| formula | space group | theory | remark | result |
|---|---|---|---|---|
| RbCaAs | P4/nmm | r²SCAN+rVV10 | - | K$_{0}$ 24 GPa |
| Ag2 Br3 Cs3 I2 | #139 | r²SCAN shifted to the HSE06 gap+SOC | - | ordinary-ray index of refraction at a wavelength of 589 nm 1.90; index of refraction for c-polarized light (589 nm) 1.83 |
| Cr1 Pu3 S8 Tl4 | #166 | r²SCAN+rVV10 | - | formation energy per atom -1.31 eV per atom |
| Mn1 O4 Ta1 | #2 | r2SCAN meta-GGA | - | formation energy per atom -2.67 eV per atom |
| Co3 Cr1 Hf2 | #166 | r2SCAN meta-GGA | - | plasma frequency ω$_{p}$ 3.39 eV; Fermi-surface rms average of v$_{F}$ 2.76 ×10⁵ m/s; product of electrical resistivity ρ and carrier mean free path λ 12.6 ×10⁻¹⁶ Ω m²; lowest Drude plasma frequency 3.38 eV; largest principal plasma frequency 3.41 eV; figure of merit ρλ along the optimal transport axis 12.2 ×10⁻¹⁶ Ω m² |
| a-ScTaO$_{4}$ in contact with 4H-SiC | - | r²SCAN with hybrid band edges | a learned potential made the glass | valence band offset (VBO, barrier for holes from 4H-SiC into ScTaO$_{4}$) 2.164 eV |
| F1 Ga1 Se1 | #58 | r²SCAN+rVV10 | - | energy above the convex hull 99 meV atom⁻¹; E$_{coh}$ per atom 3.80 eV per atom; mass density 4.85 g/cm³ |
| LaZn5 | P6/mmm | r2SCAN meta-GGA | - | ρλ product along the least favorable axis 20.0 ×10⁻¹⁶ Ω m² |